Computed values

rhombohedral CaMg2Ag2Sn2 (R-3m)
functional: r²SCAN
perceptual lightness L*: 75
a* value: 4
CIELAB b*: -4
chroma C*: 6

rhombohedral DyOF, holes
functional: r2SCAN + spin-orbit coupling
thermopower at 300 K for a doping level of 1e+18 cm⁻³: 722 uV/K
thermopower at 300 K for a doping level of 1e+19 cm⁻³: 524 uV/K
thermopower at 300 K for a doping level of 1e+20 cm⁻³: 325 uV/K
thermopower at 300 K for a doping level of 1e+21 cm⁻³: 130 uV/K